Calculated properties

Compound & Space group & Case & Functional & Remark & Result \\
\hline
Sc3InCN & P-3m1 & - & DFT (r2SCAN) & - & ρ × λ (worst axis) 506 ×10⁻¹⁶ Ω m²; degree of spin polarization of the current 7 % \\
AlGaAsP & R3m & H interstitial defect (H$_{\mathrm{i}}$) & r2SCAN, against HSE06's band edges & - & donor transition level below the conduction band minimum 1.00 eV; deepest defect level measured from the nearest band edge 1.00 eV; acceptor level above the VBM 1.10 eV; formation energy of H_i⁺ at the VBM 0.96 eV \\
Co$_{3}$Ge & Fm-3m & - & DFT (r2SCAN) & - & DOS at E$_{F}$ 0.74 per eV per atom \\
(110)-oriented cubic antiperovskite Ca$_{3}$GeO surface & - & outermost layer a half layer of Ca, subsurface CaGeO, from the bulk band edges & hybrid DFT (HSE06) & The ionisation energy lies outside the usual range, so it may be wrong & surface EA 1.2 eV \\
VTa$_{2}$B$_{2}$ & P4/mbm & - & DFT (r2SCAN) & - & imaginary part of the interband dielectric function at 3 eV 16; imaginary part of the interband dielectric function at 5 eV 12 \\
GaInSc$_{2}$O$_{6}$ & R-3 & - & DFT (r2SCAN) & - & formation enthalpy -2.8 eV/atom \\
CoNiMg$_{14}$O$_{16}$ & Pmmm & temperature: 300 K & r2SCAN+U & - & median mean free path of heat-carrying phonons 220 nm; median group velocity of heat-carrying phonons 5.7 km s⁻¹; median τ$_{ph}$ (heat carriers) 40 ps \\
W$_{2}$Ca$_{3}$N$_{6}$ & I4/mmm & - & DFT (r2SCAN) & - & single-crystal elastic constant C11 263 GPa; single-crystal elastic constant C12 165 GPa; single-crystal elastic constant C13 82.5 GPa; single-crystal elastic constant C33 218 GPa; single-crystal elastic constant C44 41.6 GPa; single-crystal elastic constant C66 137 GPa \\
RaKCl$_{3}$ & R-3 & - & r2SCAN+rVV10 & - & hull distance 111 meV/atom; atomisation energy per atom 3.89 eV/atom; density 3.33 g cm⁻³; formation enthalpy with spin-orbit coupling -2.585 eV/atom \\
Ga$_{2}$CuAgSe$_{4}$ & I-4 & Si on the Ga site (SiGa), on the 2b lattice site at 0, 0, 0.5 & r2SCAN with HSE06 band edges & - & charge-state transition level (+1/0) referenced to the VBM 1.30 eV; charge-state transition level (+1/0) under the CBM 0.01 eV \\
ZrSc2Pt3Cd3 & Amm2 & - & hybrid DFT (HSE06) & - & theoretical band gap E$_{g}$ 0.0 eV \\
WC-type ZrTe & - & (10-10) in-plane biaxial strain of +2.4% & hybrid DFT (HSE06) & - & elastic strain energy 16.13 meV/atom; mean in-plane normal stress in the tension-positive convention 4.504 GPa \\